Formula, Space group, Functional, Average bond length from Te to its 2 closest atoms [Å]
Ga2Al2TeSe5, P1, DFT-HSE06, 2.635